Calculated properties

With r2SCAN+D3(BJ)-ATM, we obtain for aluminum zirconium titanium oxide (Al4ZrTiO10) (space group Amm2) a cell volume (32 atoms) of 338.5 Å³.
Calculations on scandium bismuth sulfide (Sc4BiS3) (space group Pmmm) with DFT-r2SCAN yield a cell volume (8 atoms) of 161.6 Å³.
Calculations on HgSe (space group Pmn21) with DFT-PBEsol yield a cell volume of 320.2 Å³ and a number of atoms in the cell of 12.
Calculations on RbCrF5 (space group P1) with PBE+U yield a cell volume (28 atoms) of 470.4 Å³.
With DFT-r2SCAN, we obtain for AsGeLa4Te2 (space group P2/m) a cell volume of 259.5 Å³ and a number of formula units Z of 1.
With DFT-PBEsol, we obtain for hafnium tantalum carbide (HfTa3C4) (space group Pm-3m) a cell volume of 89.59 Å³ and a number of atoms in the cell of 8.
Calculations on gallium orthophosphate (space group C2221) with GAM yield a cell volume of 357.4 Å³, a number of atoms in the cell of 24 and a volume per atom of 14.89 Å³.
With DFT-r2SCAN, we obtain for Co5Al (space group P-62m) a cell volume (Z = 1) of 66.54 Å³ and a volume per atom of 11.09 Å³.
Calculations on LuPd intermetallic (space group P21/m) with DFT-PBEsol yield a cell volume (4 atoms) of 81.10 Å³ and a volume per atom of 20.28 Å³.
With DFT-HSE06, we obtain for calcium cadmium tin oxide (CaCdSn2O6) (space group Imm2) a cell volume (20 atoms) of 247.0 Å³ and a volume per atom of 12.35 Å³.
Calculations on beta-InSe (space group P63/mmc) with HSE06+D3 yield a cell volume (Z = 4) of 242.1 Å³.
Calculations on Al2As5Ga4P (space group Cm) with GFN1-xTB (tight binding) yield a cell volume (Z = 2) of 550.1 Å³.
Calculations on TiHf2NbC4 (space group C2/m) with PET-MAD-S 1.6 (machine-learned potential) yield a cell volume (Z = 2) of 184.8 Å³.
With SevenNet-0 (machine-learned potential), we obtain for HfZrO4 (space group I41/a) a cell volume (24 atoms) of 276.5 Å³.
Calculations on barium peroxide (space group Fm-3m) with optPBE-vdW yield a cell volume of 242.6 Å³, a number of formula units Z of 4 and a volume per atom of 20.22 Å³.
With DFT-PBEsol, we obtain for wurtzite zinc(II) oxide (space group P63mc) a cell volume of 47.12 Å³, a number of formula units Z of 2 and a volume per atom of 11.78 Å³.
With r2SCAN+D4, we obtain for Cl4I2Rb2S (space group I4/mmm) a cell volume of 567.0 Å³ and a number of atoms in the cell of 18.
Calculations on CuNiSn4 (space group R-3m) with AM05 yield a cell volume (hexagonal axes) of 373.0 Å³, a number of atoms in the cell of 18 and a volume per atom of 20.72 Å³.
Calculations on iridium gallium oxide (IrGaO4) (space group I41md) with rev-vdW-DF2 yield a cell volume of 252.5 Å³, a number of atoms in the cell of 24 and a volume per atom of 10.52 Å³.
Calculations on copper indium aluminum oxide (Cu2InAlO4) (space group P-6m2) with MACE-MPA-0 (machine-learned potential) yield a cell volume of 196.1 Å³ and a number of atoms in the cell of 16.
Calculations on MgF2·5H2O (space group P-1) with r2SCAN+D3 yield a cell volume of 280.4 Å³ and a number of formula units Z of 2.
With DFT (LDA), we obtain for alpha-calcium fluoride a cell volume of 150.6 Å³, a number of atoms in the cell of 12 and a volume per atom of 12.55 Å³.
With r2SCAN+D3(BJ)-ATM, we obtain for Ti4Zn (space group I4/mmm) a cell volume of 163.4 Å³ and a number of atoms in the cell of 10.
With DFT-r2SCAN, we obtain for BrClCsKO8 (space group R3m) a cell volume (hexagonal axes) of 637.3 Å³ and a number of formula units Z of 3.